DFT results

1. ZrAuIn intermetallic in F4̄3m, No. 216: r2SCAN VRH Poisson's ratio 0.297, isotropic aggregate VP 4.418 km s⁻¹, S-wave velocity of the polycrystalline material 2.372 km s⁻¹, θD from the mean sound velocity 279.0 K
2. Au₃AsSe₄ in P4̄3m, No. 215: PBEsol VRH Poisson's ratio 0.437, isotropic aggregate VP 3.198 km s⁻¹, S-wave velocity of the polycrystalline material 1.067 km s⁻¹, θD from the mean sound velocity 123.3 K
3. W in Im-3m: r2SCAN VRH Poisson's ratio 0.286, isotropic aggregate VP 5.277 km s⁻¹, S-wave velocity of the polycrystalline material 2.890 km s⁻¹, θD from the mean sound velocity 381.5 K [experiment: Poisson's ratio = 0.28 (bcc), longitudinal speed of sound = 5220 m/s (298 K, annealed), transverse speed of sound = 2.88 km/s, Debye temperature = 383 K (A2)]
4. Ba2WGaO6 in Fm-3m: r2SCAN VRH Poisson's ratio 0.288, isotropic aggregate VP 6.047 km s⁻¹, S-wave velocity of the polycrystalline material 3.299 km s⁻¹, θD from the mean sound velocity 466.4 K